Simulation summary

When BaGeSi₃O₉ [P6̄c2] is calculated with DFT (r2SCAN), the number of electrons in occupied 5p states per Ba atom is 5.9, the Ba 5p-band center vs. VBM (occupied states) is -10.42 eV, the number of electrons in occupied 4s states per Ge atom is 0.6, the Ge 4s-band center vs. VBM (occupied states) is -8.43 eV, the number of electrons in occupied 4p states per Ge atom is 1.0 and the Ge 4p-band center vs. VBM (occupied states) is -5.25 eV.
When Mn₂Pd₃In [Cmmm] is calculated with DFT (r2SCAN), the number of electrons in occupied 3d states per Mn atom is 5.4, the DOS-weighted average of E − EF over occupied Mn 3d states is -3.63 eV, the number of electrons in occupied 4d states per Pd atom is 9.4, the DOS-weighted average of E − EF over occupied Pd 4d states is -3.53 eV, the number of electrons in occupied 5s states per In atom is 1.2 and the DOS-weighted average of E − EF over occupied In 5s states is -6.43 eV.
We ran DFT (r2SCAN) on Sc₃AuGe₃ [C2/m] and found that its number of electrons in occupied 4p states per Ge atom is 3.2 and its DOS-weighted average of E − EF over occupied Ge 4p states is -3.37 eV.
We ran r²SCAN+rVV10 on C₁₄H₁₄Cu₂I₂N₄ [C2/c] and found that its number of electrons in occupied 3d states per Cu atom is 9.7, its Cu 3d-band center vs. VBM (occupied states) is -1.12 eV, its number of electrons in occupied 2p states per C atom is 2.6, its C 2p-band center vs. VBM (occupied states) is -6.35 eV, its number of electrons in occupied 2p states per N atom is 3.3 and its N 2p-band center vs. VBM (occupied states) is -5.60 eV.